Simulation summary

Formula & Space group & Case & Functional & Result \\
\hline
C14H18CdO12S2 & P-1 & negative charge carriers (e⁻) & HSE06 with spin–orbit coupling & highest power factor over relaxation time (300 K) 7.2 ×10¹⁰ W/(m K² s); highest power factor over relaxation time (600 K) 11 ×10¹⁰ W/(m K² s); highest power factor over relaxation time (900 K) 12 ×10¹⁰ W/(m K² s) \\
Ba2LaAg5Se6 & C2/m & mobile holes (h⁺) & r²SCAN with spin–orbit coupling & highest power factor over relaxation time (300 K) 3.7 ×10¹⁰ W/(m K² s); highest power factor over relaxation time (600 K) 8.5 ×10¹⁰ W/(m K² s); highest power factor over relaxation time (900 K) 16 ×10¹⁰ W/(m K² s) \\
Sr3Be2O5 & P2_1/c & mobile holes (h⁺) & r²SCAN with spin–orbit coupling & highest power factor over relaxation time (300 K) 9.7 ×10¹⁰ W/(m K² s) \\
antiperovskite Sc3AlC & - & mobile holes (h⁺) & HSE06 with spin–orbit coupling & highest power factor over relaxation time (300 K) 4.2 ×10¹⁰ W/(m K² s); highest power factor over relaxation time (600 K) 15 ×10¹⁰ W/(m K² s); highest power factor over relaxation time (900 K) 24 ×10¹⁰ W/(m K² s) \\